Calculated properties

When CaAg$_{2}$Al$_{3}$ (space group P6/mmm, no. 191) is calculated with r2SCAN meta-GGA, the cell volume V is 115.0 Å³ and the number of atoms in the cell is 6.
When TiSn3Se8 (space group P-3m1) is calculated with PBE+D3(BJ), the conventional cell volume (12 atoms) is 292.7 Å³ and the volume per atom is 24.39 Å³.
When NiFe (space group R-3m) is calculated with EAM (force field), the volume of the conventional unit cell (hexagonal axes) is 63.69 Å³ and the number of atoms in the cell is 6.
We ran MEAM (force field) on vanadium (space group Fm$\bar{3}$m, no. 225) and found that its unit-cell volume is 56.07 Å³ and its number of atoms in the cell is 4.
When M'-yttrium tantalate is calculated with PBE0, the cell volume V is 147.1 Å³, the number of formula units Z is 2 and the volume per atom is 12.26 Å³.
We ran DFT (PBEsol) on BaSrMg$_{2}$Si$_{2}$ (space group P4mm, no. 99) and found that its unit-cell volume is 157.8 Å³ and its number of formula units Z is 1.
When TlNpO(PO$_{4}$) (space group C2/c, no. 15) is calculated with r2SCAN+U, the unit cell volume is 511.0 Å³ and the number of atoms in the cell is 32.
We ran r2SCAN meta-GGA on Sr2Th3Pa2O13 (space group R3m) and found that its volume of the conventional unit cell (hexagonal axes) is 888.0 Å³, its number of formula units Z is 3 and its volume per atom is 14.80 Å³.